Calculated properties

IGZO (InGaZnO4) in P2/m, complex formed by an In-site vacancy and interstitial H (V_In–H_i), atomically ordered alloy by r²SCAN (remark: the host may rearrange around v_In–H_i(0)) → metastable ε(0/−) − Ev -0.05 eV
wurtzite gallium nitride, complex formed by C on the Ga site and Sn on the Ga site (C_Ga–Sn_Ga) by r²SCAN → metastable ε(2+/+) − Ev 1.64 eV, metastable ε(+/0) − Ev 1.52 eV
zinc-blende indium phosphide, complex formed by O on the P site and Se on the P site (O_P–Se_P) by r²SCAN (remark: the host may rearrange around O_P–Se_P(0)) → metastable ε(+/0) − Ev 0.64 eV
m-zirconia, complex formed by Hf on the Zr site and N on the O site (Hf_Zr–N_O) by HSE → metastable ε(+/0) − Ev 1.74 eV, metastable Ec − ε(+/0) 3.46 eV, metastable ε(0/−) − Ev 1.53 eV, metastable Ec − ε(0/−) 3.68 eV
ferroelectric orthorhombic hafnium oxide, complex formed by Si on the Hf site and interstitial H (Si_Hf–H_i) by HSE → metastable ε(+/0) − Ev 4.91 eV, metastable Ec − ε(+/0) 1.18 eV, metastable ε(0/−) − Ev 2.44 eV, metastable Ec − ε(0/−) 3.65 eV